At the HSE06 level, BiMg2O6Y (space group R3, #146) (remark: doubtful) shows a hole mass (harmonic mean over directions) of 4.066 m_e. According to r²SCAN, As4Ru (space group C2221, #20) has a hole mass (harmonic mean over directions) of 0.489 m_e.